Compound & Symmetry & System & Method & Unoccupied surface-state depth (Ec − Ess) [eV] & Mean tensile surface stress (τ11 + τ22)/2 [N/m] \\
\hline
triclinic Au₂SnF₈ & No. 2 & (11̄1) face, top layer F, then F and AuF & r²SCAN+rVV10 & 0.55 & 0.1 \\
Ca2BiFeO6 & C2/m & (110) surface, ending in half a plane of Bi over O & r²SCAN+U & 0.94 & 1.3 \\
monoclinic NaFe(SO₄)F·2H₂O & No. 11 & (101) face, top layer 2 H, then 2 H, 2 O, O and NaS & r²SCAN+U & 0.10 & 0.3 \\
monoclinic Ba₂BiTaO₆ & No. 12 & (001) face, top layer a half layer of Bi, then O & r2SCAN & 0.56 & 0.9 \\